DFT results

## BiCoZr (F-43m, cubic)
PET-OMAD results
(∂P/∂T)_V at room temperature (MLIP): 3.46 MPa/K

## AlB2O6Sc (R-3, rhombohedral)
PET-MAD results
(∂P/∂T)_V at room temperature (MLIP): 2.48 MPa/K

## TiTaOs2 (Fm-3m)
PET-OMAD results
(∂P/∂T)_V at room temperature (MLIP): 5.27 MPa/K

## AgNa2P (Cmcm, orthorhombic)
PET-OMAD results
(∂P/∂T)_V at room temperature (MLIP): 2.19 MPa/K

## ErScWO6 (P312)
PET-OMat results
(∂P/∂T)_V at room temperature (MLIP): 2.46 MPa/K

## AlHo2Li (Fm-3m, cubic)
PET-OMat results
(∂P/∂T)_V at room temperature (MLIP): 1.63 MPa/K

## TaSb (P-6m2)
PET-OMAD results
(∂P/∂T)_V at room temperature (MLIP): 2.71 MPa/K